Calculated properties

Task: estimate the r2SCAN with HSE06 band edges result for interstitial magnesium in Mg1 O6 Pd1 Pt2 (space group Cmmm) (chemical potentials set by the host's decomposition products) (remark: further charges may be stable).
Answer: E_f(q = +2, E_F = E_VBM) 2.20 eV

Q: What does r2SCAN with HSE06 band edges give for S vacancy in CuInHfS4 (space group Imma) (site 8i at 0.25 0.25 0.01, in the growth that favours it most) (remark: further charges may be stable)?
A: The E_f(q = +2, E_F = E_VBM) is -0.49 eV and the E_f(q = 0, E_F = E_VBM) is 1.71 eV.

Task: estimate the r2SCAN with HSE06 band edges result for Ga on Ge's site in GeSi7 (space group P-43m) (in the growth that favours it most).
Answer: E_f(q = 0, E_F = E_VBM) 0.95 eV and E_f(q = -1, E_F = E_VBM) 0.99 eV

Q: What does r2SCAN+rVV10 with HSE06 band edges give for a sulfur antisite on the selenium site in ordered Sb2Se1.5S1.5 (space group Pmc21) (Wyckoff position 2a at (0, 0.38, 0.53), chemical potentials most favourable to the defect) (remark: further charges may be stable)?
A: The E_f(q = 0, E_F = E_VBM) is 0.01 eV and the E_f(q = -2, E_F = E_VBM) is 2.65 eV.

Task: estimate the r2SCAN with HSE06 band edges result for N vacancy in MgGeN2 (space group Cm) (site 2a at 0.44 0 0.8, in equilibrium with the phases into which the crystal would decompose) (remark: further charges may be stable).
Answer: E_f(q = +1, E_F = E_VBM) -0.21 eV and E_f(q = 0, E_F = E_VBM) 2.33 eV

Task: estimate the r2SCAN with HSE06 band edges result for germanium at the arsenic position in As2 Ca1 Ga2 (space group P63/mmc) (growth conditions most conducive to defect formation).
Answer: E_f(q = 0, E_F = E_VBM) -0.07 eV and E_f(q = -1, E_F = E_VBM) -0.06 eV

Task: estimate the r2SCAN with HSE06 band edges result for Cu vacancy in Cu3PSe2S2 (space group Pmn21) (site 2a at 0 0.17 0, in the growth that favours it most).
Answer: E_f(q = 0, E_F = E_VBM) 0.19 eV and E_f(q = -1, E_F = E_VBM) 0.25 eV

Task: estimate the r2SCAN with HSE06 band edges result for aluminum at the magnesium position in Cs1 H3 Mg1 (space group R-3m) (3b lattice site, (x, y, z) = (0, 0, 0.5), host decomposition phases as chemical reservoirs) (remark: further charges may be stable).
Answer: E_f(q = +1, E_F = E_VBM) -2.31 eV